chalcopyrite CdSiAs₂ (I4̄2d, No. 122)
functional: G0W0 from r2SCAN, before the exciton
calculated G0W0 band gap without excitonic effects: 1.49 eV